Simulation summary

Mn3Co3Ga2 (Pmmm) by r²SCAN -> unit cell volume 102.1 Å³, number of formula units Z 1, volume per atom 12.76 Å³
Sn3Ge7C6 (R3m) by r²SCAN -> cell volume (hexagonal axes) 776.4 Å³, number of formula units Z 3
AuAlMn2 (P4/mmm) by GGA-PBEsol -> unit cell volume (4 atoms) 55.55 Å³, volume per atom 13.89 Å³
BiIn2Sb (I-42d) by r2SCAN+rVV10 -> conventional cell volume (Z = 4) 579.4 Å³, volume per atom 36.21 Å³
TiGe (F-43m) by vdW-DF-cx -> unit cell volume 196.1 Å³, number of formula units Z 4, volume per atom 24.51 Å³
ordered Na2AgBr2.5Cl0.5 (Cmmm) by r²SCAN -> unit cell volume (24 atoms) 597.7 Å³, volume per atom 24.90 Å³
GeI3 (R-3) by PET-OMAD-S+D3(BJ) (machine-learned potential) -> cell volume V (hexagonal axes) 880.1 Å³, number of formula units Z 6
Ba2PdIn3 (Cm) by r²SCAN -> unit cell volume (12 atoms) 372.2 Å³, volume per atom 31.02 Å³
Co2YLuGe4 (Pmma) by r²SCAN -> unit cell volume 275.2 Å³, number of atoms in the cell 16
Ni4PtSi10 (R-3m) by GGA-PBEsol -> unit cell volume (hexagonal axes, Z = 3) 616.1 Å³, volume per atom 13.69 Å³
CoPrC2 (Cc) by r²SCAN -> unit cell volume 210.4 Å³, number of atoms in the cell 16
PrSeF (P4/nmm) by GGA-PBEsol -> unit cell volume (Z = 2) 113.1 Å³, volume per atom 18.85 Å³
InCu3O6 (Cmmm) by r2SCAN+U -> unit cell volume 208.2 Å³, number of atoms in the cell 20
Pt3AuY2 (P4mm) by vdW-DF-cx -> unit cell volume 115.1 Å³, number of formula units Z 1, volume per atom 19.19 Å³
LuBiO2 (R-3m) by r²SCAN -> volume of the conventional unit cell (hexagonal axes) 210.1 Å³, number of formula units Z 3
CdSiO3 (R-3c) by GGA-PBE -> cell volume (hexagonal axes) 286.0 Å³, number of formula units Z 6
Ni2Pd3Co (Amm2) by GGA-PBE -> cell volume 160.1 Å³, number of formula units Z 2
GaIn5P5As (P3m1) by r²SCAN -> cell volume V 303.1 Å³, number of formula units Z 1
MgSm2SiO6 (P21/c) by r²SCAN -> unit-cell volume (20 atoms) 212.2 Å³
Rh2CdSn (Fm-3m) by vdW-DF2 -> cell volume 297.9 Å³, number of formula units Z 4, volume per atom 18.62 Å³
Ta2WPtSi3Ge (Pm) by GGA-PBE -> volume of the conventional unit cell (Z = 1) 124.4 Å³
Ga5CoDy (P4/mmm) by r²SCAN -> unit cell volume (Z = 1) 117.7 Å³
B2 TiRu (Pm-3m) by PET-OMAD-S (machine-learned potential) -> volume of the conventional unit cell 28.20 Å³, number of atoms in the cell 2
demicheleite-(I) (BiSI) (Pnma) by PBEsol+D3 -> conventional cell volume (12 atoms) 339.7 Å³
WTi5Zr3AlO20 (P1) by r²SCAN -> unit cell volume (60 atoms) 632.4 Å³
Zr4Ca3NaN8 (R-3m) by r²SCAN -> unit cell volume (hexagonal axes, Z = 3) 635.5 Å³
SrAg2 (C2/m) by r²SCAN -> cell volume V (Z = 4) 306.5 Å³, volume per atom 25.54 Å³
NiMgO2 (R-3m) by GGA-PBE -> cell volume V (hexagonal axes, 12 atoms) 113.3 Å³
Pt2ZrS2Te4 (P3m1) by optB88-vdW -> unit cell volume (9 atoms) 226.3 Å³
ordered CdSe0.25Te0.75 (Amm2) by PET-OMAD-S+D3(BJ) (machine-learned potential) -> volume of the conventional unit cell 503.8 Å³, number of atoms in the cell 16
InPd (P63/mmc) by r²SCAN -> unit-cell volume 80.96 Å³, number of atoms in the cell 4
Zr2CSi (Pmc21) by r²SCAN -> unit cell volume 117.3 Å³, number of formula units Z 2, volume per atom 14.67 Å³